Computed values

When KBrO3 [R3m] is calculated with DFT-r2SCAN (remark: signs depend on the cell's orientation), the piezoelectric constant e$_{15}$ is -0.43 C/m2, the piezoelectric constant e$_{22}$ is -0.04 C/m2, the piezoelectric constant e$_{31}$ is -0.30 C/m2 and the piezoelectric constant e$_{33}$ is -0.87 C/m2.
When SnNbMoO6 [P42nm] is calculated with r²SCAN+U and HSE06 (remark: signs depend on the cell's orientation), the piezoelectric constant e$_{15}$ is 0.47 C/m2, the piezoelectric constant e$_{31}$ is 0.48 C/m2 and the piezoelectric constant e$_{33}$ is 0.02 C/m2.
We ran DFT-r2SCAN on betaII-Li$_2$ZnSiO$_4$ (remark: signs depend on the cell's orientation) and found that its piezoelectric constant e$_{15}$ is 0.31 C/m2, its piezoelectric constant e$_{24}$ is 0.29 C/m2, its piezoelectric constant e$_{31}$ is 0.46 C/m2, its piezoelectric constant e$_{32}$ is 0.46 C/m2 and its piezoelectric constant e$_{33}$ is -0.84 C/m2.
When ZnGa$_2$Te$_2$Se$_2$ [#5] is calculated with r²SCAN+rVV10 and r²SCAN (remark: signs depend on the cell's orientation), the piezoelectric constant e$_{14}$ is 0.03 C/m2, the piezoelectric constant e$_{16}$ is -0.11 C/m2, the piezoelectric constant e$_{21}$ is -0.06 C/m2, the piezoelectric constant e$_{22}$ is -0.02 C/m2, the piezoelectric constant e$_{23}$ is 0.08 C/m2 and the piezoelectric constant e$_{25}$ is 0.02 C/m2.
When Ag$_2$Al$_2$Te$_3$Se [#5] is calculated with r²SCAN+rVV10 and r²SCAN (remark: signs depend on the cell's orientation), the piezoelectric constant e$_{34}$ is 0.10 C/m2 and the piezoelectric constant e$_{36}$ is 0.11 C/m2.
We ran DFT-r2SCAN on Cd$_2$OS [#122] (remark: signs depend on the cell's orientation) and found that its piezoelectric constant e$_{14}$ is -0.59 C/m2 and its piezoelectric constant e$_{36}$ is -0.55 C/m2.
We ran DFT-r2SCAN on CaAsP [#5] (remark: signs depend on the cell's orientation) and found that its piezoelectric constant e$_{34}$ is -0.01 C/m2 and its piezoelectric constant e$_{36}$ is -0.16 C/m2.
When AgAlSnSe$_4$ [#82] is calculated with r²SCAN+rVV10 and r²SCAN (remark: signs depend on the cell's orientation), the piezoelectric constant e$_{14}$ is -0.20 C/m2, the piezoelectric constant e$_{15}$ is -0.01 C/m2, the piezoelectric constant e$_{31}$ is 0.06 C/m2 and the piezoelectric constant e$_{36}$ is -0.20 C/m2.